First-principles data

We ran PBEsol on substitutional boron on the nitrogen site in Ti3Zn3N in Fd-3m, cubic (sublattice concentration 1/4) and found that its energy of substitution is 3.2 eV.
When HfZrC in C2/m, monoclinic is calculated with r²SCAN, the NN Hf–C separation is 2.26 Å and the NN Zr–C separation is 2.31 Å.